DFT results

r2SCAN predicts that a neutral gadolinium-site vacancy in Gd₇O₁₂ (R3̄) (lattice site 3a (0 0 0), μ_Gd at the Gd-rich limit) has a defect formation energy (no ionic relaxation) of 13.58 eV and a total magnetic moment change ΔM of -8 Bohr magnetons.
r2SCAN gives a neutral erbium-site vacancy in ErPdSn (P6̄2m) (erbium chemical potential at its upper limit) a defect formation energy (no ionic relaxation) of 3.64 eV and a change in total magnetization ΔM (4f moments not counted) of 0.0 Bohr magnetons.
r²SCAN+rVV10 gives a neutral magnesium-site vacancy in MgInAlSe₄ (I4̄) (magnesium chemical potential at its upper limit) a defect formation energy (no ionic relaxation) of 5.28 eV and a total magnetic moment change ΔM of 2 Bohr magnetons.
r2SCAN predicts that a neutral Ti vacancy in Heusler Co2TiAl (Fm-3m) (Ti-rich) (remark: ends as Co on Ti's site beside a vacancy of Co) has a defect formation energy (no ionic relaxation) of 4.38 eV and a total magnetic moment change ΔM of 1.1 Bohr magnetons.
r2SCAN gives a neutral oxygen-site vacancy in La₂Ti₂O₇ (Cmc2₁) (lattice site 4a (0 0.38 0.81), μ_O at the O-rich limit) a defect formation energy (no ionic relaxation) of 6.31 eV.
r2SCAN predicts that a neutral bismuth-site vacancy in Sr₆BiAl(BO₃)₆ (R3̄) (bismuth chemical potential at its upper limit) has a defect formation energy (no ionic relaxation) of 8.36 eV.
r2SCAN gives a neutral ruthenium-site vacancy in high-temperature Ru₂Ge₃ (lattice site 2a (0 0 0.25), μ_Ru at the Ru-rich limit) a defect formation energy (no ionic relaxation) of 3.22 eV and a total magnetic moment change ΔM of 0.0 Bohr magnetons.
r²SCAN+rVV10 gives a neutral silicon-site vacancy in SiAsSe₃ (R3̄) (silicon chemical potential at its upper limit) a defect formation energy (no ionic relaxation) of 4.32 eV and a total magnetic moment change ΔM of 0.0 Bohr magnetons.
r2SCAN predicts that a neutral phosphorus-site vacancy in Sm₂Fe₁₂P₇ (P6̄) (Wyckoff position 1e (2/3, 1/3, 0), P-rich conditions) has a defect formation energy (no ionic relaxation) of 2.89 eV.
r2SCAN gives a neutral La vacancy in La5Si3 (I4/mcm) (site 4c at 0 0 0, La-rich) a defect formation energy (no ionic relaxation) of 1.46 eV and a total magnetic moment change ΔM of -4.1 Bohr magnetons.
r2SCAN predicts that a neutral Au vacancy in BaAu3Ge (P4/nmm) (site 4e at 0 0 0.5, Au-rich) has a defect formation energy (no ionic relaxation) of 0.52 eV.
r²SCAN+rVV10 gives a neutral lanthanum-site vacancy in La₂BiN (P4/nmm) (lattice site 2a (0.75 0.25 0), μ_La at the La-rich limit) a defect formation energy (no ionic relaxation) of 6.80 eV.